CsCl-type TlY [Pm-3m, cubic] by PBEsol with the coupling to phonons → Sommerfeld constant γ 5.12 mJ/(mol K²)